Computed values

Crystal	Symmetry	Functional	Result
Cs2AuBr4	Cmmm, orthorhombic	r²SCAN+rVV10	unit cell volume 1056 Å³; number of atoms in the cell 28; volume per atom 37.70 Å³
MgCdS2	P3m1, trigonal	PET-OMAD-S (machine-learned potential)	unit cell volume 94.55 Å³; number of formula units Z 1
alpha-AgGaO2	-	WC	unit cell volume (hexagonal axes) 145.5 Å³; number of atoms in the cell 12
LaYAl6	P-6m2, hexagonal	PBE	unit cell volume (Z = 1) 168.4 Å³; volume per atom 21.05 Å³
MoSnPb	Ima2	HSE06	unit cell volume 256.2 Å³; number of atoms in the cell 12
PrZrCl7	C2/m, monoclinic	r²SCAN+rVV10	unit cell volume (36 atoms) 1016 Å³; volume per atom 28.23 Å³
CrCoB2	Amm2, orthorhombic	PBEsol	unit cell volume (8 atoms) 63.36 Å³
Ca2AuAl7	P4mm	PET-OMAD-S (machine-learned potential)	unit cell volume 202.4 Å³; number of formula units Z 1
rock-salt YS	Fm-3m, cubic	r2SCAN	unit cell volume 168.8 Å³; number of formula units Z 4
Ca6BiPbN2	Fm-3m, cubic	PET-OMat-S (machine-learned potential)	unit cell volume (40 atoms) 953.5 Å³; volume per atom 23.84 Å³
In3Se4	P-3m1, trigonal	r²SCAN+rVV10	unit cell volume 534.7 Å³; number of formula units Z 3; volume per atom 25.46 Å³
HfGeN2	P-6m2, hexagonal	r2SCAN	unit cell volume 50.28 Å³; number of atoms in the cell 4
BaAg2Al	R-3m	AM05	unit cell volume (hexagonal axes) 312.9 Å³; number of formula units Z 3
Ta2VS6	C2/m, monoclinic	r²SCAN+rVV10	unit cell volume (Z = 2) 360.7 Å³
C6H12N2S4	P-1, triclinic	rVV10	unit cell volume (Z = 1) 254.6 Å³
Sr4Mg4GaSn3	Pm	PET-OMat-S (machine-learned potential)	unit cell volume (12 atoms) 353.7 Å³
B3 ZnO	-	PBEsol	unit cell volume (8 atoms) 94.76 Å³
ZrGeO4	C2/m, monoclinic	r2SCAN	unit cell volume (24 atoms) 312.1 Å³
FeCo2Ni	P4mm, tetragonal	SevenNet-0 (machine-learned potential)	unit cell volume (Z = 1) 43.26 Å³
Pt3Ag2Cu	P-3m1, trigonal	OFR2	unit cell volume 89.78 Å³; number of atoms in the cell 6
V3Mo2Ru	Cmmm, orthorhombic	r2SCAN	unit cell volume 335.0 Å³; number of formula units Z 4; volume per atom 13.96 Å³
spinel Co3S4	-	rVV10	unit cell volume 837.2 Å³; number of formula units Z 8; volume per atom 14.95 Å³
Co2HfSi2	I4/mmm	WC	unit cell volume (10 atoms) 130.3 Å³
NbMoC2	P-62m, hexagonal	SevenNet-l3i5 (machine-learned potential)	unit cell volume 132.1 Å³; number of atoms in the cell 12